Simulation summary

monoclinic Ga2TiO5 (space group C2/c, No. 15) was studied in HSE06, where its computed E_gap equals 4.1 eV. Within r²SCAN+rVV10, amorphous Sb25Ag7Se68 (remark: a learned potential made the glass; this method failed its lab check; its conductivities tend to be low) is found to have a thermal conductivity (Allen-Feldman, 100 K) of 0.157 W m-1 K-1, a thermal conductivity (Allen-Feldman, 150 K) of 0.165 W m-1 K-1, a thermal conductivity (Allen-Feldman, 200 K) of 0.168 W m-1 K-1, a thermal conductivity (Allen-Feldman, 250 K) of 0.170 W m-1 K-1, a thermal conductivity (Allen-Feldman, 400 K) of 0.171 W m-1 K-1 and a thermal conductivity (Allen-Feldman, 500 K) of 0.172 W m-1 K-1. Within r²SCAN+U, GdNiO3 (space group Pnma) is found to have a modulus of hydrostatic compression of 178 GPa. Within r2SCAN, monoclinic La2MnSi2 (space group C2/m, No. 12) is found to have a distance between nearest silicon atoms of 2.45 Å, a shortest Mn–Si distance of 2.54 Å and a shortest La–Si distance of 3.07 Å. tetragonal Sr5Bi2OS (space group P4/mmm, No. 123) was studied in HSE06 + SOC, where its number density of carriers of each sign without doping at 600 K equals 2.5e+15 per cm³ and its number density of carriers of each sign without doping at 900 K equals 9.6e+16 per cm³. Within r2SCAN, the (10-10) surface of Sr3Mg2In (space group P-3m1) (ending in Sr2MgIn over Sr2Mg2) is found to have a direction-averaged surface stress (tensile positive) of 0.3 N/m. Within r2SCAN, the (110) tetragonal ScTiPd2 surface (space group P4/mmm, No. 123) (thickness t = 6.7 Å) is found to have a γ_surf of 1.3 J/m². Within r2SCAN, tetragonal HoNi9In2 (space group P4/mbm, No. 127) is found to have a Ho 5d projected DOS at the Fermi level (states/eV per Ho atom) of 0.30, a Ni 3d projected DOS at the Fermi level (states/eV per Ni atom) of 0.82, an In 5s projected DOS at the Fermi level (states/eV per In atom) of 0.060 and an In 5p projected DOS at the Fermi level (states/eV per In atom) of 0.24. Within HSE06, La3YLu2Sb3Bi3 (space group Cm) is found to have a mean atomic volume of 33 Å^3/atom. Within r2SCAN, tetragonal Sc2MgAu3 (space group P4/mmm, No. 123) is found to have a Fermi-level density of states of 0.59 per eV per atom. tetragonal ZnTiN2 (space group I-42d, No. 122) (temperature: 300) was studied in r2SCAN, where its r2SCAN Boltzmann-transport lattice thermal conductivity κl along the best-conducting direction at 300 K equals 30.10 W m-1 K-1, its r2SCAN-BTE orientationally averaged lattice thermal conductivity at 300 K in the isotopically pure limit equals 28.90 W m-1 K-1, its r2SCAN BTE 4ph share of heat-carrying phonon scattering at T = 300 K equals 4.1 %, its phonon mean free path at which the normalized cumulative κL reaches 0.5 (BTE with r2SCAN, T = 300 K) equals 163.3 nm, its lattice thermal conductivity κa at 300 K from r2SCAN BTE calculations equals 26.66 W m-1 K-1 and its κ_lat,b (300 K, BTE, r2SCAN) equals 26.66 W m-1 K-1. Within HSE06, YHfONS (space group P3m1) is found to have a computed E_gap of 2.9 eV. Within r2SCAN, orthorhombic Sc7Ir2S2 (space group Imm2, No. 44) is found to have a 400–700 nm absorption cross section per volume of a sphere in water in the small-particle limit of 17 μm²/μm³ and a 700–1350 nm absorption cross section per volume of a sphere in water in the small-particle limit of 6.2 μm²/μm³. Within HSE06, the Zn-H pair (Zn_{Cu}–H_{i}) in cubic Cu2O (space group Pn-3m, No. 224) is found to have an E_bind (energy released on pairing) for (Zn_{Cu}–H_{i})^{2+} formed from Zn_{Cu}^{1+} + H_{i}^{1+} of -0.33 eV, an E_bind (energy released on pairing) for (Zn_{Cu}–H_{i})^{1+} formed from Zn_{Cu}^{1+} + H_{i}^{0} of 0.24 eV and an E_bind (energy released on pairing) for (Zn_{Cu}–H_{i})^{0} formed from Zn_{Cu}^{0} + H_{i}^{0} of 1.06 eV. Within r2SCAN, rhombohedral CaBi2O4 (space group R3m, No. 160) is found to have a conduction-band effective mass parallel to the ab plane of 0.52 mₑ and an electron effective mass along c of 1.3 mₑ. Within r2SCAN, Fe13Si2 (space group P-1) is found to have a bulk modulus of 167 GPa.